Crystal  Space group  Theory  Remark  Magnetic moment [μB per formula unit]
BaCuGaP2  Imma  r2SCAN meta-GGA  -  0.00
TiMoWO9  #99  DFT-LDA  -  0.00
CaRh2O6  #162  r2SCAN meta-GGA  other calculations of this phase find no net moment  4.00
NiCo3Te8  P2/m  r2SCAN meta-GGA  -  0.00
LiHoS2  #166  GGA-PBE  4f moments left out  0.00
Y2Te2O7  #13  r2SCAN meta-GGA  -  0.00
ZnCrF6  #148  r2SCAN meta-GGA  -  2.0
PtVSi  #216  GGA-PBEsol  another spin order may be lower  1.67
RuTe8S7O32  #1  r2SCAN meta-GGA  the magnetic order is undecided  2.00
ArCr2CBr2  #164  r²SCAN+rVV10  -  0.00
LaMnTe4  P4/nmm  r²SCAN+rVV10  -  0.00
BaCuGa  #198  rev-vdW-DF2  -  0.00